First-principles data

crystal; space group; case; theory; result; expt.
Cd2SnSiP4; I-4; -; r2SCAN+rVV10; net magnetization 0.00 μB per atom; -
SrCu2Zn10; Fmmm, no. 69; -; r²SCAN; "L* (CIELAB colour) 88; CIELAB red-green coordinate a* 1; CIELAB b* (+ yellow, − blue) 1; CIELAB chroma C* 1"; -
CuInTiS4; Imma; (001) surface, ending in half a plane of Cu over 2 S; r²SCAN; work function Φ 5.51 eV; -
MgAl4O7; C2/c; -; r²SCAN; "shear modulus 59.3 GPa; Young's modulus 156 GPa; Poisson's coefficient ν 0.32; volumetric mass density 3.00 g cm⁻³; bulk modulus −V(∂P/∂V) 140 GPa; universal anisotropy 1.2"; MgAl4O7 (spinel, Fd-3m): density 3.63 g/cm³ (synthetic, alumina-rich)
Rb2NiPdCl6; Fm-3m, no. 225; -; HSE06; "largest sphere-integrated Ni moment magnitude 1.59 μ_B; largest sphere-integrated Pd moment magnitude 1.23 μ_B"; -
La3Rh4Ge4; I-43m; -; r²SCAN; "per-atom electron population of the occupied Ge(4s) states 1.4; occupied Ge 4s band center relative to the Fermi level -9.31 eV; per-atom electron population of the occupied Ge(4p) states 2.7; occupied Ge 4p band center relative to the Fermi level -3.40 eV"; -
YMgCuZn; F-43m; -; r²SCAN; "real part of the dielectric function at 633 nm -4.8; imaginary part of the relative permittivity at 633 nm 6.7"; -
Cs2MgTe2; Ibam, no. 72; -; HSE06; "calculated minimum direct energy gap 3.26 eV; calculated SOC-corrected band gap 2.97 eV"; -